r2SCAN meta-GGA gives ScGe3Te (space group P-3m1, No. 164) (temperature: 1100, phases: both) a ΔH_fus at 1100 K (AIMD) of 128.5 kJ/mol, an AIMD melt density at 1100 K of 4.89 g cm⁻³, a g(EF) of the melt at T = 1100 K from ab initio MD of 0.41 per eV and atom and a mean atomic volume of the crystalline phase from first-principles MD at 1100 K of 26.87 Å^3/atom.